Formula & Space group & System & Method & Remark & Result & observed \\
\hline
Na2BaNpCl8 & P2/m & - & r2SCAN+U & - & energy above the convex hull 69 meV per atom; mass per unit volume 3.13 g/cm3 & - \\
SnHg2Se4 & I-4, tetragonal & - & r2SCAN+rVV10 & - & elastic stiffness constant C11 49.8 GPa; elastic stiffness constant C12 34.0 GPa; elastic stiffness constant C13 27.1 GPa; elastic stiffness constant C33 43.9 GPa; elastic stiffness constant C44 20.5 GPa; elastic stiffness constant C66 28.4 GPa & - \\
PtFe2V & P4/mmm, tetragonal & - & r2SCAN & - & magnitude of the V spin magnetic moment with spin-orbit coupling 2.01 μ_B; magnitude of the Fe spin magnetic moment with spin-orbit coupling 2.68 μ_B; net spin moment with SOC 2.87 μB per formula unit & - \\
PdNb3Ti2 & P-1, triclinic & - & r2SCAN & metallic, and in good metals electrons carry most of the heat & bulk-to-shear modulus ratio 3.22; longitudinal wave velocity 5.22 km/s; transverse sound velocity 2.45 km/s; average sound speed v_avg 2.76 km/s; ΘD 320 K; minimum lattice thermal conductivity κ_min 0.85 W m-1 K-1 & - \\
Zn2Mg2S3Se & R3m, rhombohedral & lattice fixed to that of Cd2Zn2S3Se & HLE16 & - & calculated bandgap 3.0 eV & - \\
CaNaF4 & C2/m, monoclinic & - & HSE06 & - & largest sphere-integrated F moment magnitude 0.47 μ_B & - \\
CrS2 & Fd-3m, cubic & - & r2SCAN & - & Cr magnetic moment 2.45 μ_B; S magnetic moment -0.24 μ_B & - \\
NbMn2 & Fd-3m & - & r2SCAN & - & σ_abs/V for a small spherical nanoparticle in water at λ = 400–700 nm 11 μm²/μm³; σ_abs/V for a small spherical nanoparticle in water at λ = 700–1350 nm 3.5 μm²/μm³ & - \\
Zr3C & Pnma, orthorhombic & - & r2SCAN & - & average volume per atom 19 Å3/atom & - \\
Ca3SbBO3 & P6_3/mmc, hexagonal & vacant Ca site, 4f (1/3, 2/3, z) with z = 0.61 & r2SCAN with HSE06 band edges & further charges may be stable & no. of unpaired electrons for defect charge -1 1; no. of unpaired electrons for defect charge -2 0.00 & - \\
Zn4MnTe5 & Cm & - & r2SCAN+rVV10 & - & elastic stiffness constant C11 88.1 GPa; elastic stiffness constant C12 27.5 GPa; elastic stiffness constant C13 35.1 GPa; elastic stiffness constant C22 83.1 GPa; elastic stiffness constant C23 37.5 GPa; elastic stiffness constant C33 79.0 GPa & - \\
MoTe2(0001) [P6_3/mmc] with a CsO(013) [Immm] overlayer, lattice match 2 & - & - & r2SCAN+rVV10 with HSE06 band edges & - & VBO (CsO relative to MoTe2) 0.282 eV; CBO (CsO relative to MoTe2) 2.30 eV & - \\
InWO4 & I4_1/a, tetragonal & - & CHGNet 0.3.0 (machine-learned potential) & - & arithmetic mean of the Voigt and Reuss shear moduli 44.54 GPa; E_VRH 121.2 GPa; elastic stiffness coefficient c11 159.9 GPa; elastic stiffness coefficient c12 127.7 GPa; elastic stiffness coefficient c13 121.8 GPa; elastic stiffness coefficient c33 270.2 GPa & - \\
Cu2MgCa2 & Immm, orthorhombic & - & r2SCAN & - & energy width ΔE of the hyperbolic window 0.00 eV; interband ε2 averaged over 800–2500 nm 31 & - \\
Nb2Co4O9 & P-3c1, trigonal & - & r2SCAN+rVV10 & - & calculated minimum direct energy gap 1.02 eV & - \\
AlGaSc3N5 & R3m, rhombohedral & uniaxial strain ∥ [0001]: +1.5% & r2SCAN & - & average volume per atom 13 Å3/atom & - \\
CoNb2S6 & P-1 & at 600 K & r2SCAN+rVV10 & - & median speed of heat-carrying phonons along the highest-κ direction 2.6 km/s; τ_median of heat carriers along the axis of largest κ 3.7 ps & - \\
BaAg2SnGe & I4mm & - & r2SCAN & - & ε1 at 633 nm 3.3; imaginary permittivity ε″ at 633 nm 12 & - \\
VB2(10-11) [P6/mmm] grown on Cr2O3(10-11) [R-3c] & - & - & r2SCAN+rVV10 & - & shortest film–substrate distance 1.43 angstrom; dipole-induced potential shift at the interface -0.03 eV & - \\
Ga3Au3Li & R-3, rhombohedral & - & r2SCAN & - & average volume per atom 18 Å3/atom & - \\
PuDy3Na4S8 & R-3m, rhombohedral & - & r2SCAN shifted to the HSE06 gap & 4f levels left out & calculated energy difference ΔE (absorption onset minus band gap) 0.30 eV; threshold energy for direct absorption of 10 per micrometer 4.13 eV; optical absorption coefficient for vertical transitions at a wavelength of 589 nm 0.00 per μm; ideal solar cell efficiency for a 0.5 μm thick absorber with direct absorption only 9.7 % & - \\
BaLa2Sc2O7 & P42/mnm & - & r2SCAN shifted to the HSE06 gap & - & threshold energy for direct absorption of 1 per micrometer 5.50 eV; calculated energy difference ΔE (absorption onset minus band gap) 0.17 eV; threshold energy for direct absorption of 10 per micrometer 6.21 eV; optical absorption coefficient for vertical transitions at a wavelength of 589 nm 0.00 per μm; ideal solar cell efficiency for a 0.5 μm thick absorber with direct absorption only 0.0 % & - \\
Zr4Ir & I4/m & (121) surface & r2SCAN & - & work function φ 4.0 eV & - \\
wurtzite MgTe & - & - & vdW-DF2 & - & E_f -1.0 eV/atom & formation enthalpy = -209.3 kJ/mol (wurtzite, 298 K) \\
C7H8O2Se & P-1 & - & r2SCAN+D3(BJ) & doubtful & direction-averaged hole mass mh (harmonic mean) 2.639 m_e & - \\
InY2Te4 & R-3m, rhombohedral & - & optB86b-vdW & - & E_f -1.0 eV/atom & - \\
CuLiSb & F-43m, cubic & - & PBEsol & - & resistivity of a square wire of width 8 nm at room temperature 18.9 μΩ cm & - \\
Ca6K2Si4O15 & P2/c, monoclinic & N substitutional on O, Wyckoff site 2e at 0, 0.26, 0.25, growth conditions giving the lowest defect formation energy & r2SCAN with HSE06 band edges & - & E_f(q = 0, EF = E_VBM) 1.70 eV; E_f(q = -1, EF = E_VBM) 3.94 eV & - \\
C8H10MnN12 & P-1, triclinic & - & r2SCAN + spin-orbit coupling & - & MAE density 0.035 MJ/m³; magnetocrystalline energy 0.068 meV per magnetic atom; spin-only magnetisation 0.19 T & - \\
MoZrC2 & R3m, rhombohedral & - & CHGNet 0.3.0 (machine-learned potential) & without LO-TO splitting & highest Γ-point phonon frequency 619 cm^-1 & - \\
GaInSSe2 & Cc, monoclinic & - & r2SCAN & - & lowest zone-center optical phonon frequency (negative if imaginary) 41.76 cm^-1; ε∞ (isotropic average) 5.005; long-wavelength refractive index n∞ averaged over polarisation directions 2.237 & - \\
Ag2CdSiTe4 & I-42m & - & r2SCAN + spin-orbit coupling & The undoped crystal's own electrons and holes change the coefficient by 10 μV/K or more up to 10¹⁸ per cm³ at 600 K and up to 10¹⁹ at 900 K, and the second set's often at heavier doping and lower temperature too. Those values, of which some even have their sign reversed, hang on the gap, and on giving electrons and holes the same relaxation time. r2SCAN usually makes a gap too narrow. HSE06 gives these bands a gap of 0.90 eV & undoped electrical conductivity over relaxation time at room temperature 4.6e-05 ×10¹⁸ per Ω m s; undoped electrical conductivity over relaxation time at 600 K 0.018 ×10¹⁸ per Ω m s; undoped electrical conductivity over relaxation time at 900 K 0.18 ×10¹⁸ per Ω m s & - \\